K₃Ca₂SbO₆ (C2/m); hybrid DFT (HSE06); calculated least direct gap 4.71 eV; calculated band gap with spin-orbit coupling 4.51 eV
Li₃Ni₃AgO₈ (R3̄m), under an applied pressure of 5 GPa; DFT (PBEsol); lattice constant a 5.786 Å; lattice constant c 13.76 Å; density 5.406 g/cm³; mean distance to the nearest neighbour 1.938 Å; shortest distance from Ag to its first shell of neighbours 2.089 Å; longest distance from Ag to its first shell of neighbours 2.089 Å
Sr₂AuP₂ (P6₃/mmc); DFT (PBE); volume 25.4 Å³ per atom
NbMo2B6 (R-3m); DFT (r2SCAN); volume 8.9 Å³ per atom
D022 VAl₃; DFT (PBE) (remark: doubtful); density of states within about 0.2 eV of the Fermi level 0.208 states/eV per atom
RbN₃ (P4/mmm), under biaxial strain of +1.5% in the (100) plane; PBEsol0; calculated smallest direct gap 5.616 eV
WRuSi (F4̄3m); PW91 (remark: doubtful); density of states within about 0.2 eV of the Fermi level 0.080 states/eV per atom
Hg3PCl3 (P-3m1); r2SCAN+rVV10; density 6.69 g/cm³; energy above competing phases 37 meV/atom; cohesive energy 2.01 eV/atom
Sb₂O₃ (P4₂/nmc); r2SCAN+rVV10; density 6.12 g/cm³; energy above competing phases 49 meV/atom; cohesive energy 4.23 eV/atom [experimental value: Sb2O3 (phase not stated): density = 5.5 g/cm³ (specific gravity, commercial pigment or extender grade), cohesive energy = 4.14 eV per atom (heats of formation)]
HfPtSi (F4̄3m); GW (G0W0 from PBE); calculated smallest direct gap 2.639 eV
Mg (Im3̄m); DFT (r2SCAN); density of states within about 0.2 eV of the Fermi level 0.400 states/eV per atom
LuGa₂ (P6/mmm); DFT (PBEsol); volume 18.4 Å³ per atom